When MgCdO2 [R-3m] is calculated with r2SCAN with the gap of HSE06, with independent particles, the largest principal refractive index in the long-wavelength limit is 2.03 and the single-oscillator energy E0 is 7.8 eV.